First-principles data

DFT (r2SCAN) predicts that orthorhombic CaCuSn in #44 has a nearest neighbours (Cu–Sn) of 2.65 Å, a nearest neighbours (Ca–Cu) of 3.10 Å and a nearest neighbours (Ca–Sn) of 3.17 Å. DFT (r2SCAN) predicts that monoclinic AmNbO4 in #13 has a nearest neighbours (Nb–O) of 1.86 Å and a nearest neighbours (Am–O) of 2.39 Å. DFT (r2SCAN) gives rhombohedral CaNiCu2 in #160 a nearest neighbours (Ni–Cu) of 2.37 Å, a nearest neighbours (Cu–Cu) of 2.40 Å and a nearest neighbours (Ca–Ni) of 2.73 Å. DFT (r2SCAN) predicts that tetragonal Li2HfTiPt2Ga2 in #115 has a nearest neighbours (Li–Ga) of 2.62 Å, a nearest neighbours (Li–Ti) of 2.62 Å, a nearest neighbours (Pt–Ga) of 2.65 Å, a nearest neighbours (Ti–Pt) of 2.65 Å and a nearest neighbours (Hf–Pt) of 2.71 Å.